Calculated properties

| formula | space group | method | remark | result | measured |
|---|---|---|---|---|---|
| Cl1 O3 Se1 Tm1 | Pnma, orthorhombic | r²SCAN | 4f levels left out | energy above hull 0.0 meV/atom; density 5.14 g/cm³ | - |
| Ba2 F1 O3 Y1 | P4/nmm, tetragonal | r²SCAN | - | energy above hull 7 meV/atom; cohesive energy 5.98 eV/atom; density 5.49 g/cm³ | - |
| Na5GaO4 | Pbca | r²SCAN | - | energy above hull 0.0 meV/atom; cohesive energy 3.66 eV/atom; density 3.05 g/cm³ | density = 3.04 g/cm³ (orthorhombic) |
| H2 Mg3 O12 Si4 | P-1, triclinic | r²SCAN+rVV10 | - | energy above hull 0.0 meV/atom; cohesive energy 5.87 eV/atom; density 2.84 g/cm³ | density = 2.71 g/cm³ (talc, average for natural mineral samples) |
| Cl2 Cu1 Fe1 I2 | P1, triclinic | r²SCAN+U+rVV10 | - | energy above hull 138 meV/atom; density 4.13 g/cm³; formation energy with spin-orbit coupling -0.549 eV/atom | - |
| Ba1 Cu2 Eu1 F2 Te2 | P4mm, tetragonal | r²SCAN | - | energy above hull 42 meV/atom; cohesive energy 4.38 eV/atom; density 6.82 g/cm³; formation energy with spin-orbit coupling -2.082 eV/atom | - |
| Li1 O6 Os1 Yb2 | P21/c, monoclinic | r²SCAN | - | energy above hull 0.0 meV/atom; cohesive energy 5.59 eV/atom; density 9.57 g/cm³; formation energy with spin-orbit coupling -2.533 eV/atom | - |
| Cs6 I8 Ra1 | R-3, rhombohedral | r²SCAN+rVV10 | - | energy above hull 52 meV/atom; cohesive energy 3.00 eV/atom; density 4.15 g/cm³; formation energy with spin-orbit coupling -1.789 eV/atom | - |
| FeAsO4 | I-4 | r²SCAN+U | - | energy above hull 46 meV/atom; density 3.03 g/cm³ | FeAsO4 (monoclinic, P21/c): density = 4.32 g/cm³ (single crystal, specific gravity) |
| As1 Br5 Cs2 | I4mm, tetragonal | r²SCAN+rVV10 | - | energy above hull 39 meV/atom; cohesive energy 2.81 eV/atom; density 4.03 g/cm³ | - |
| Fe1 O6 Sb1 Sr2 | P-1, triclinic | r²SCAN+U | - | energy above hull 0.0 meV/atom; density 5.97 g/cm³; formation energy with spin-orbit coupling -2.459 eV/atom | - |
| LiNbO3-type ZnTiO3 | R3c | r²SCAN | - | energy above hull 35 meV/atom; cohesive energy 5.56 eV/atom; density 5.22 g/cm³ | ZnTiO3 (R-3): density = 5.16 g/cm³ |
| Ag6RuF12 | R-3 | r²SCAN | - | energy above hull 12 meV/atom; cohesive energy 3.26 eV/atom; density 5.65 g/cm³ | - |
| As1 P1 Sr2 Zn1 | P21/m, monoclinic | r²SCAN+rVV10 | - | energy above hull 64 meV/atom; cohesive energy 3.51 eV/atom; density 4.20 g/cm³ | - |
| C28H24N2O4S4 | P-1 | r²SCAN+rVV10 | - | energy above hull 189 meV/atom; cohesive energy 5.05 eV/atom; density 1.56 g/cm³ | - |
| Ba5 Br6 O4 Si1 | C2/c, monoclinic | r²SCAN+rVV10 | - | energy above hull 0.0 meV/atom; cohesive energy 5.17 eV/atom; density 4.88 g/cm³ | - |
| Ge1 Li1 Nd1 O4 | Pbcn, orthorhombic | r²SCAN | 4f levels left out | energy above hull 0.0 meV/atom; density 5.80 g/cm³ | - |
| Ba1 Co4 Ho1 O7 | Cmc21, orthorhombic | r²SCAN+U | 4f levels left out | energy above hull 9 meV/atom; density 6.09 g/cm³; net moment without 4f moments 0.00 μB per formula unit | - |
| Fe2 K2 Na4 O5 | P42/mnm, tetragonal | r²SCAN+U | - | energy above hull 17 meV/atom; density 2.86 g/cm³ | - |
| double perovskite Sr2YSbO6 | - | r²SCAN | - | energy above hull 0.0 meV/atom; cohesive energy 5.67 eV/atom; density 5.69 g/cm³; formation energy with spin-orbit coupling -2.940 eV/atom | - |
| Ac2 Ni1 O6 Rh1 | P21/c, monoclinic | r²SCAN+U | - | energy above hull 0.0 meV/atom; density 9.24 g/cm³; formation energy with spin-orbit coupling -2.500 eV/atom | - |
| EuNbF6 | R-3m | r²SCAN | - | energy above hull 75 meV/atom; cohesive energy 5.31 eV/atom; density 3.57 g/cm³ | - |
| Br6 Hg1 In2 Zr1 | R3, rhombohedral | r²SCAN+rVV10 | - | energy above hull 93 meV/atom; cohesive energy 3.12 eV/atom; density 4.49 g/cm³; formation energy with spin-orbit coupling -1.012 eV/atom | - |
| Bi1 Cl6 Hg1 Na1 | P-31c, trigonal | r²SCAN+rVV10 | - | energy above hull 19 meV/atom; cohesive energy 2.65 eV/atom; density 4.38 g/cm³; formation energy with spin-orbit coupling -1.233 eV/atom | - |